FeMnLuO₄ (R3m, no. 160) / r2SCAN+U / stabilization energy of the most stable spin configuration found, collinear or not, relative to the trial's own configuration: 1.2 meV per magnetic atom / noncollinear stabilization energy with the crystal structure held fixed: 4.6 meV per magnetic atom / relative spin angle θ for the closest neighbors that are not collinear: 60 degrees / noncollinear stabilization energy relative to the most stable collinear configuration: 1.2 meV per magnetic atom / energy lowering from the most stable planar or collinear to a non-coplanar spin structure: 0.0 meV per magnetic atom / ΔE = E(FM) − E(lowest order, noncollinear included): 144 meV per magnetic atom